First-principles data

Crystal	Space group	Case	Method	Remark	Result
AlSCl	P3m1	-	HSE06+BSE	-	binding energy of the lowest direct exciton 0.710 eV; refractive index at 589 nm with excitons 2.082
La₂NiZn	Amm2	at 3 gigapascals	PBEsol	-	lowest optical phonon at the zone centre (negative if imaginary) 56.53 cm⁻¹
KAgReBr₃Cl₃	P1	-	r²SCANh	doubtful: it includes the strain energy of another functional's geometry	energy of mixing from KAgReCl6 and KAgReBr6 in the P312 structure -2.053 meV/atom
ordered Hg₀.₇₅Zn₀.₂₅S(100)	P-43m	a half-occupied layer of Hg termination above 2 S	r²SCAN+rVV10	-	tensile surface stress averaged over directions 0.2 N/m
V3Co2Ga2	R-3m	-	r²SCAN	-	field gradient Vzz (Co) 0.12 ×10²¹ V/m²; field gradient's asymmetry (Co) 0.00; quadrupole coupling size (Co) 1.25 MHz; highest NQR line (Co) 0.268 MHz; field gradient Vzz (Ga) 3.39 ×10²¹ V/m²; field gradient's asymmetry (Ga) 0.00
LaAg₃Au	I4mm	-	r²SCAN	-	mean Bader basin volume (La) 23.0 Å³; mean Bader basin volume (Ag) 21.1 Å³; mean Bader basin volume (Au) 25.0 Å³
a-Si₀.₇Nb₀.₃O₂.₁₅/4H-SiC	-	-	r²SCAN with hybrid band edges	a learned potential made the glass	hole barrier 3.323 eV
Sr2Pd6SnAs	R-3m	-	r²SCAN	-	plasma frequency 3.20 eV; rms Fermi velocity 4.62 ×10⁵ m/s; resistivity times mean free path 24.3 ×10⁻¹⁶ Ω m²; lowest plasma frequency 2.47 eV; highest plasma frequency 3.51 eV; resistivity times mean free path along best axis 21.1 ×10⁻¹⁶ Ω m²